With HSEsol, we obtain for Ra2SbBr (Fm-3m) a heat of formation of -1.6 eV/atom.
Calculations on MnFeS2 (Pmc21) with DFT (r2SCAN) yield a heat of formation of -0.8 eV/atom.
With DFT (r2SCAN), we obtain for ThCo2Ge2 (I4/mmm) a heat of formation of -0.6 eV/atom.
Calculations on Mg7Si2Te3 (Imm2) with DFT-PBE yield a heat of formation of -0.5 eV/atom.
Calculations on Cu4SiAs3P5 (P-1) with hybrid DFT (HSE06) yield a heat of formation of -0.1 eV/atom.
With DFT (r2SCAN), we obtain for K2TaO3F (I4mm) a heat of formation of -2.9 eV/atom.
With DFT (r2SCAN), we obtain for NdRh2Si2 (I4/mmm) a heat of formation of -1.2 eV/atom.
With PET-OMAD-S (machine-learned potential), we obtain for chalcopyrite silver aluminum ditelluride a heat of formation of -0.3 eV/atom.
Calculations on C2HN3 (Cmc21) with DFT (r2SCAN) yield a heat of formation of 0.2 eV/atom.
With DFT (r2SCAN), we obtain for Cs3AlCl6 (Fm-3m) a heat of formation of -2.1 eV/atom.
Calculations on ordered Ta0.5Nb0.5B (P-6m2) with DFT-PBE (remark: doubtful: it includes the strain energy of another functional's geometry) yield a heat of formation of -0.1 eV/atom.
Calculations on Fe4F13 (P-4m2) with r2SCAN+U yield a heat of formation of -2.5 eV/atom.
With DFT (r2SCAN), we obtain for NaGeTe (P4/nmm) a heat of formation of -0.2 eV/atom.
With r2SCAN+rVV10, we obtain for Cs2ZrH4F2 (I4/mmm) a heat of formation of -1.3 eV/atom.
Calculations on Dy3TiBi5 (P63/mcm) with r2SCAN+rVV10 yield a heat of formation of -0.8 eV/atom.
With DFT (r2SCAN), we obtain for Si3O4Br2Cl2 (P1) (no spin) a heat of formation of -2.2 eV/atom.
Calculations on Mn2MoBr7 (P2/c) with r2SCAN+U+rVV10 yield a heat of formation of -1.1 eV/atom.
With r2SCAN+D4, we obtain for Ti2O3(C2O4) (P-1) a heat of formation of -2.3 eV/atom.
With DFT (r2SCAN), we obtain for BaTiO3 (barium metatitanate) (Cmc21) a heat of formation of -3.4 eV/atom. Experiment gives BaTiO3 (P4mm) a formation enthalpy of -1659.8 kJ/mol (298 K).
With DFT (r2SCAN), we obtain for Ta3RuC3 (P4/mmm) a heat of formation of -0.6 eV/atom.
With TPSS, we obtain for Sr2PdS3 (Immm) a heat of formation of -1.5 eV/atom.
With DFT (r2SCAN), we obtain for SrCuSF (Cmme) a heat of formation of -2.3 eV/atom.
With r2SCAN+rVV10+SOC, we obtain for WAlN2 (P3m1) a heat of formation of -0.8 eV/atom.
With r2SCAN+rVV10, we obtain for CsCuCdI6 (P2) a heat of formation of -0.6 eV/atom.